Simulation summary

r2SCAN run on Rh6Ga5Si (Immm) finished: unit-cell volume (Z = 2) = 322.3 Å³
PET-MAD-S 1.6 (machine-learned potential) run on orthorhombic GaNi₂Sb (Pmn2₁, orthorhombic) finished: unit-cell volume = 119.7 Å³, number of formula units Z = 2